InAsO₄ (indium(III) arsenate) (P2₁/c, #14) by DFT-r2SCAN -> volume per atom 10.8 Å3/atom